{"compound": "ordered Mg₀.₅Hg₀.₅SnP₂", "space_group": "I4̄", "method": "r2SCAN+rVV10", "ΔHf [eV/atom]": -0.20}
{"compound": "thorium oxytelluride (001) on a cadmium cyanamide (011̄2) substrate", "method": "r2SCAN+rVV10", "W_sep [J m-2]": 0.330, "shortest distance across the interface [angstrom]": 3.28, "interface dipole [eV]": -0.183}
{"compound": "germanium disulfide", "space_group": "P4₂/nmc", "system": "ruthenium incorporated on the germanium sublattice (Ru_Ge), 1 in 8", "method": "B1WC", "remark": "doubtful: the moment doesn't fit the electron count, so bands are partly filled on this k-mesh", "theoretical energy gap between occupied and unoccupied states [eV]": 0.000, "net spin magnetic moment per cell [Bohr magnetons]": 1, "maximum site-projected spin moment [Bohr magnetons]": 0.515}
{"compound": "NbV₃Pd₈", "space_group": "Pmmm", "method": "r2SCAN meta-GGA", "rigidity modulus [GPa]": 76, "Young's modulus (Y) [GPa]": 201}
{"compound": "VTcTe(210)", "space_group": "F4̄3m", "method": "r2SCAN+rVV10", "γ_surf [J m-2]": 1.89}
{"compound": "In₂ZrBr₄Cl₂", "space_group": "C2/m", "method": "r2SCAN+rVV10", "magnitude of CQ(Zr) [MHz]": 25.6, "highest pure quadrupole resonance frequency of zirconium [MHz]": 7.61, "electric field gradient Vzz at Br [×10²¹ V/m²]": 7.18, "EFG asymmetry (Br)": 0.90, "magnitude of CQ(Br) [MHz]": 53.6, "highest pure quadrupole resonance frequency of bromine [MHz]": 30.2}
{"compound": "HgGeSe", "space_group": "Pmn2₁", "system": "+1.2% biaxial strain in the (001) plane", "method": "GGA-PBEsol", "remark": "doubtful", "E(ε) − E(0) [meV atom⁻¹]": 1.648, "mean in-plane stress (negative in compression) [GPa]": 1.011}
{"compound": "Li₂Mn₂GeO₅(101)", "space_group": "P2₁", "method": "r2SCAN meta-GGA", "γ_surf [J m-2]": 0.92}